Computed values

CdZn2S2Se [P3m1, no. 156]
functional: DFT-r2SCAN
conventional cell volume: 110.3 Å³
number of formula units Z: 1

GaBa3O5 [I4/mcm, no. 140]
functional: DFT-HSE06
conventional cell volume (36 atoms): 617.0 Å³
volume per atom: 17.14 Å³

Nb2GeSTe [P3m1, no. 156]
functional: optB88-vdW
conventional cell volume: 110.7 Å³
number of formula units Z: 1
volume per atom: 22.13 Å³

GaTi3Zr3Sb2 [P-62m, no. 189]
functional: DFT-PBEsol
conventional cell volume: 174.2 Å³
number of atoms in the cell: 9
volume per atom: 19.35 Å³

WMoSe2Te2 [C2/m]
functional: rev-vdW-DF2
conventional cell volume: 550.1 Å³
number of atoms in the cell: 24

HgCd3Se4 [Cm, no. 8]
functional: DFT-r2SCAN
conventional cell volume: 464.8 Å³
number of formula units Z: 2

Au3NbTe4 [P-43m]
functional: DFT-PBEsol
conventional cell volume (8 atoms): 236.9 Å³

CaLi4SeI4 [P3m1, no. 156]
functional: DFT-r2SCAN
conventional cell volume (Z = 1): 313.3 Å³
volume per atom: 31.33 Å³

molybdenum dioxide [Fm-3m, no. 225]
functional: MACE-MPA-0 (machine-learned potential)
conventional cell volume (Z = 4): 128.6 Å³
volume per atom: 10.72 Å³

InZr3N [Pm-3m, no. 221]
functional: DFT-PBEsol
conventional cell volume: 89.28 Å³
number of atoms in the cell: 5
volume per atom: 17.86 Å³

IrV9 [C2/m, no. 12]
functional: DFT-r2SCAN
conventional cell volume (Z = 2): 265.4 Å³

TaWCo6 [P-6m2]
functional: DFT-PBE
conventional cell volume: 93.67 Å³
number of formula units Z: 1